{"formula": "Mg2PdAl3", "sg": "R-3m, #166", "xc": "DFT-r2SCAN", "wavelength (dip in reflectance) [nm]": 540, "reflectance (dip in reflectance) [%]": 65}
{"formula": "CsCdInTe3", "sg": "C2/c", "case": "on the r2SCAN+rVV10 structure", "xc": "HISS", "calculated least direct gap [eV]": 2.39, "experiment": "band gap 1.78 eV (monoclinic)"}
{"formula": "ordered Ta0.5Nb0.5Se2", "sg": "P-6m2, #187", "xc": "r²SCAN+rVV10", "sizes of spin moments (with spin-orbit coupling, Ta) [μB]": 0.00}
{"formula": "BaV8O21", "sg": "P-1, #2", "case": "nickel-on-vanadium substitution (Ni_V), 2i Wyckoff site with reduced coordinates (0.46, 0.18, 0.08)", "xc": "DFT-HSE06", "remark": "further charges may be stable", "transition level above valence band (-1/-2) [eV]": 1.47, "transition level below conduction band (-1/-2) [eV]": 0.95}
{"formula": "Tl2SiS3", "sg": "C2/m, #12", "xc": "DFT-PBEsol", "remark": "doubtful", "mean electron mass [m_e]": 0.44}
{"formula": "amorphous B48N40Si12 (2.225 g/cm3)", "xc": "r²SCAN+rVV10", "remark": "a learned potential made the glass", "Young's modulus [GPa]": 171.599, "mean bond length [Å]": 1.616, "formation energy [eV/atom]": -0.704, "pressure [GPa]": 1.225}
{"formula": "HfZr5Al3", "sg": "P63/mcm, #193", "xc": "DFT-r2SCAN", "unscreened plasma energy of free electrons [eV]": 3.60, "least unscreened plasma energy over polarisations [eV]": 3.18, "lowest plasmon [eV]": 15.55, "sunlight absorbed by an opaque piece [%]": 46, "daylight through a 10 nm film [%]": 22, "width of hyperbolic range [eV]": 0.00}
{"formula": "diamond cubic Si", "sg": "Fd-3m", "case": "Al on Si's site next to Bi on Si's site", "xc": "DFT-HSE06", "binding energy (positive if they attract) (Fermi level at the valence band's top) [eV]": 0.66, "binding energy (positive if they attract) (Fermi level at mid-gap) [eV]": 0.66, "binding energy (positive if they attract) (Fermi level at the conduction band's bottom) [eV]": 0.62, "binding energy (positive if they attract) (between neutral defects) [eV]": 1.76}
{"formula": "Cr12BP3", "sg": "P1, #1", "xc": "DFT-r2SCAN", "density [g/cm³]": 6.12}
{"formula": "Ca3WO6", "sg": "P21/c, #14", "xc": "DFT-r2SCAN", "bulk modulus [GPa]": 132}
{"formula": "Ca8AgIn2", "sg": "C2/m", "xc": "DFT-r2SCAN", "unscreened plasma energy of free electrons [eV]": 1.97, "least unscreened plasma energy over polarisations [eV]": 1.69, "lowest plasmon [eV]": 10.25, "plasmonic quality −ε1/ε2 at 633 nm": 0.61, "sunlight absorbed by an opaque piece [%]": 40, "daylight through a 10 nm film [%]": 39}
{"formula": "c-BAs", "xc": "vdW-DF3-opt2", "energy of formation [eV/atom]": -0.03}
{"formula": "ZrRhAg2", "sg": "I4/mmm, #139", "xc": "DFT-r2SCAN", "shear modulus [GPa]": 56.7, "Young's modulus [GPa]": 151, "Poisson ratio": 0.33, "density [g/cm³]": 10, "hydrostatic bulk modulus [GPa]": 150, "universal anisotropy index": 1.2}
{"formula": "BiPTe", "sg": "Pnma, #62", "xc": "DFT-PBEsol", "density of states within about 0.4 eV of the Fermi level [states/eV per atom]": 0.246, "shear modulus (Hill average) [GPa]": 20.64, "Young's modulus (Hill average) [GPa]": 52.53, "Poisson's ratio (Hill average)": 0.272, "longitudinal speed of sound in a polycrystal [km/s]": 2.961, "transverse speed of sound in a polycrystal [km/s]": 1.656}
{"formula": "LaMgNi4", "sg": "F-43m", "case": "(100) surface", "xc": "BEEF-vdW, on RPBE's structures", "adsorption energy of N by BEEF-vdW [eV]": -0.37}
{"formula": "ZrSi2O6", "sg": "C2/c", "case": "O vacancy, site 8f at 0.14 0.5 0.96, in the growth that favours it most", "xc": "r²SCAN with HSE06 band edges", "remark": "further charges may be stable", "formation energy with Fermi level in mid gap [eV]": 0.43}